| Compound | Symmetry | Functional | Remark | Result |
|---|---|---|---|---|
| trigonal RhCu<sub>5</sub> | P-3m1 | r2SCAN | - | volumetric mass density 9.691 g/cc; average nearest-neighbor distance 2.530 Å; a-axis lattice constant 2.585 Å; c lattice constant 12.46 Å; avg. NN distance at the Rh site (12 neighbors) 2.605 Å |
| monoclinic CuFeHf<sub>2</sub>O<sub>6</sub> | P2<sub>1</sub>/c | r2SCAN+U | - | volumetric mass density 7.53 g/cc; energy above the lowest-energy combination of other phases 85 meV per atom |
| triclinic Ba<sub>5</sub>La<sub>19</sub>Bi<sub>3</sub>S<sub>29</sub> | P1 | r2SCAN | - | volumetric mass density 5.53 g/cc; energy above the lowest-energy combination of other phases 49 meV per atom; cohesion energy 5.50 eV per atom |
| Hf-Ti-Al-O glass (cation ratio Hf:Ti:Al = 63:19:18) | - | r2SCAN+rVV10 | a learned potential made the glass | specific mass 7.64 g/cc |
| rhombohedral Co<sub>7</sub>H | R-3m | r2SCAN | - | volumetric mass density 8.77 g/cc; cohesion energy 4.40 eV per atom; total DOS at the Fermi energy 0.53 per eV per atom |
| trigonal Ni<sub>7</sub>SnO<sub>16</sub> | P-3m1 | r2SCAN+U+rVV10 | - | volumetric mass density 5.41 g/cc; energy above the lowest-energy combination of other phases 221 meV per atom |
| triclinic In<sub>2</sub>WO<sub>7</sub> | P-1 | r2SCAN+rVV10 | - | volumetric mass density 6.94 g/cc; energy above the lowest-energy combination of other phases 59 meV per atom; cohesion energy 5.21 eV per atom |
| orthorhombic NiPd<sub>3</sub>Si<sub>4</sub> | Pmc2<sub>1</sub> | r2SCAN | - | volumetric mass density 7.25 g/cc; energy above the lowest-energy combination of other phases 27 meV per atom; cohesion energy 4.94 eV per atom; total DOS at the Fermi energy 0.25 per eV per atom |